Task: estimate the r2SCAN+rVV10 with HSE06 band edges result for Fm-3m Ni(110) on Pnma SrY2O4(001) (remark: this method failed a lab check: a barrier's change between two metals on one substrate).
Answer: φ_Bn 2.04 eV and φ_Bp 3.26 eV

Q: What does HSE give for Mg on Li's site in LiTlS (P4/nmm)?
A: The (0/1+) CTL above the VBM is 1.51 eV and the (0/1+) CTL below the CBM is 0.00 eV.

Q: What does r2SCAN+D3(BJ) give for C30H36Br2N2O4 (P-1) (remark: doubtful: the cell isn't fully relaxed)?
A: The electron effective mass is 5.90 mₑ.

Q: What does r²SCAN give for the (112) surface of CeIr2Ge2 (P4/nmm) (ending in IrGe over Ce2Ir2Ge2)?
A: The work function is 3.99 eV.

Q: What does r²SCAN give for Cs2Hg3Ge2S8 (110) (P-1, no. 2) (8.0 Å film)?
A: The E_vac − E_VBM is 5.82 eV.

Task: estimate the r²SCAN result for Ba2SrO3 (Cmcm, no. 63).
Answer: lowest q = 0 optical phonon frequency ν_opt (minus sign if imaginary) 85.81 1/cm, mean high-frequency relative permittivity 4.038 and direction-averaged n(0) 2.009

Task: estimate the r2SCAN+rVV10 result for Rb2UPo3 (C2/m, no. 12).
Answer: closest U–Po contact distance 3.18 Å and closest Rb–Po contact distance 3.54 Å

Q: What does r2SCAN+rVV10 with HSE06 band edges give for Cl on Se's site in GaSe (P-6m2) (site 2g at 0 0 0.35)?
A: The (0/1+) CTL above the VBM is 1.12 eV, the (0/1+) CTL below the CBM is 0.72 eV, the (1-/0) CTL above the VBM is 1.18 eV and the (1-/0) CTL below the CBM is 0.67 eV.

Q: What does r²SCAN give for AcAuZn (P63/mmc)?
A: The L* is 88, the a* value is -3, the CIELAB b* (+ yellow, − blue) is 16 and the colour coordinate C* (CIELAB) is 16.

Task: estimate the AM05 result for hexagonal chromium(I) hydride.
Answer: elastic tensor component C33 513 GPa, elastic tensor component C44 213 GPa and elastic tensor component C66 147 GPa

Task: estimate the r2SCAN+rVV10 result for Sr6Bi2AsN (P2_1/c, no. 14).
Answer: average Bader charge of Sr 1.37 e, average Bader charge of Bi -2.03 e, average Bader charge of As -2.07 e and average Bader charge of N -2.07 e

Task: estimate the r²SCAN result for NbFeB3 (Cmcm, no. 63).
Answer: average Bader charge of Nb 1.46 e, average Bader charge of Fe 0.49 e and average Bader charge of B -0.65 e

Task: estimate the DFT-LDA result for Fe8In (I4/mmm, no. 139).
Answer: magnetization M 2.05 μ_B/atom

Task: estimate the r²SCAN result for Rh3As2 (P-4m2, no. 115).
Answer: real part of the dielectric function at 633 nm 12 and imaginary part of the dielectric function at 633 nm 25

Task: estimate the GGA-PBEsol result for SrMgAg2In2 (P-3m1, no. 164) (remark: without LO-TO splitting).
Answer: highest-frequency Γ mode without LO–TO splitting 188 1/cm

Task: estimate the r2SCAN+rVV10 result for F-43m NbRuSb(110) on F-43m TiNiSn(110).
Answer: ideal work of separation (W_sep) 4.42 J m-2, closest atomic contact across the interface 2.53 Å and interfacial dipole shift -0.107 eV